Calculated properties

Ca$_{2}$MnGaO$_{5}$ [Ima2, #46] was studied in r2SCAN+U, where its relative change in magnetic moment per unit volumetric strain, (dM/M)/(dV/V) equals 0.22 and its incompressibility K equals 137 GPa.
Within r2SCAN, a (111)-oriented Y$_{2}$GaP surface [Cmcm, #63] is found to have an electron work function of 3.6 eV.
La$_{2}$Pt$_{9}$Al [Cmmm, #65] was studied in r2SCAN, where its La 5d partial density of states at the Fermi level per eV per La atom equals 0.29, its La 4f partial density of states at the Fermi level per eV per La atom equals 0.049, its Pt 5d partial density of states at the Fermi level per eV per Pt atom equals 0.42 and its Al 3p partial density of states at the Fermi level per eV per Al atom equals 0.27.
Within r2SCAN, Ca3IrCu [Pmmn] is found to have an elastic stiffness constant C$_{44}$ of 6.8 GPa, an elastic stiffness constant C$_{55}$ of 24.2 GPa and an elastic stiffness constant C$_{66}$ of 38.1 GPa.